First-principles data

formula & space group & system & method & result \\
\hline
Mo(S0.75Te0.25)2 & P63/mmc & randomly substituted solid solution & r2SCAN+rVV10 & mixing energy per atom (ΔE_mix) 22.5 meV per atom; interaction parameter of mixing Ω_mix 0.180 eV per shared site; theoretical density 5.64 g/cm^3; unit-cell volume increase over the Vegard value 3.0 % \\
3R-MoTe2 & R3m & - & PBEsol+DMFT & largest long-lived d-shell local moment in the paramagnetic state 0.048 μ_B; maximum equal-time d-shell moment 1.787 μ_B \\